crystal	symmetry	theory	remark	result
MgInGaSe4	I-4	r2SCAN+rVV10 and r2SCAN	signs depend on the cell's orientation	piezo constant e14 -0.20 C/m²; piezo constant e15 0.04 C/m²; piezo constant e31 0.03 C/m²; piezo constant e36 -0.22 C/m²
LiNdTi2O6	Pmc21	DFT (r2SCAN)	signs depend on the cell's orientation	piezo constant e15 -1.50 C/m²; piezo constant e24 -2.97 C/m²; piezo constant e31 -0.26 C/m²; piezo constant e32 -1.16 C/m²; piezo constant e33 -3.77 C/m²